Computed values

| formula | symmetry | functional | result |
|---|---|---|---|
| Sr2Ga3Al5 | P-4m2 | r²SCAN | mean Bader basin volume V_Bader of Sr 19.4 Å^3; mean Bader basin volume V_Bader of Ga 25.6 Å^3; mean Bader basin volume V_Bader of Al 19.9 Å^3 |
| Ti3NbZn | C2/m | r²SCAN | mean Bader basin volume V_Bader of Ti 13.7 Å^3; mean Bader basin volume V_Bader of Nb 23.1 Å^3; mean Bader basin volume V_Bader of Zn 19.9 Å^3 |
| LaRhGa3 | Cmcm | r²SCAN | mean Bader basin volume V_Bader of La 21.9 Å^3; mean Bader basin volume V_Bader of Rh 21.8 Å^3; mean Bader basin volume V_Bader of Ga 17.9 Å^3 |
| CuSnTe2 | P2/m | r2SCAN+rVV10 | mean Bader basin volume V_Bader of Cu 15.9 Å^3; mean Bader basin volume V_Bader of Sn 23.0 Å^3; mean Bader basin volume V_Bader of Te 36.9 Å^3 |
| Sr3Th2PuAs6 | C2/m | r2SCAN+rVV10 | mean Bader basin volume V_Bader of Sr 19.8 Å^3; mean Bader basin volume V_Bader of Th 23.3 Å^3; mean Bader basin volume V_Bader of Pu 21.6 Å^3; mean Bader basin volume V_Bader of As 36.4 Å^3 |
| RhV3S8 | C2 | r2SCAN+rVV10 | mean Bader basin volume V_Bader of Rh 13.4 Å^3; mean Bader basin volume V_Bader of V 8.5 Å^3; mean Bader basin volume V_Bader of S 22.6 Å^3 |
| mercuric chloride | Pnma | r2SCAN+rVV10 | mean Bader basin volume V_Bader of Hg 23.2 Å^3; mean Bader basin volume V_Bader of Cl 28.0 Å^3 |
| Sc6P3TeS2 | C2/m | r²SCAN | mean Bader basin volume V_Bader of Sc 10.9 Å^3; mean Bader basin volume V_Bader of P 27.4 Å^3; mean Bader basin volume V_Bader of Te 33.2 Å^3; mean Bader basin volume V_Bader of S 26.8 Å^3 |